Calculated properties

At the HSE06 level, F-43m GaP(110) on F-43m AlP(110) (remark: this method missed its lab check) shows a conduction-band offset (GaP minus AlP) of 0.54 eV.
At the r2SCAN+rVV10 with HSE06 band edges level, the rhombohedral GeTe (11-20)/cubic ZnTe (110) heterojunction shows a conduction-band offset (GeTe minus ZnTe) of -0.74 eV.
At the r2SCAN+rVV10 level, the cubic CdSe (100)/cubic InP (100) heterojunction, fit 2 (remark: this method missed its lab check) shows a conduction-band offset (CdSe minus InP) of -0.24 eV.